With LDA, we obtain for K2InBiBr6 (space group R3) a unit cell volume (hexagonal axes) of 1068 Å³ and a number of atoms in the cell of 30.
Calculations on 2H-PbI2 with PBEsol+D3(BJ) yield a cell volume (3 atoms) of 112.8 Å³.
Calculations on Pd3Mg7 (space group Im-3m) with r²SCAN yield a unit cell volume (40 atoms) of 792.1 Å³.
With MACE-MPA-0 (machine-learned potential), we obtain for Ti3MoAl2N2 (space group P3m1) a unit cell volume of 104.9 Å³, a number of formula units Z of 1 and a volume per atom of 13.11 Å³.
With GGA-PBEsol, we obtain for Ba5Ga (space group P4/mmm) a volume of the conventional unit cell of 294.5 Å³ and a number of atoms in the cell of 6.
Calculations on Cu3Ag (space group P-1) with r²SCAN yield a conventional cell volume (8 atoms) of 103.6 Å³ and a volume per atom of 12.95 Å³.
Calculations on CuSi (space group Immm) with r²SCAN yield a unit cell volume (8 atoms) of 110.5 Å³.
Calculations on Ga2AlN2Sb (space group Cm) with HSE yield a unit cell volume of 180.8 Å³, a number of atoms in the cell of 12 and a volume per atom of 15.07 Å³.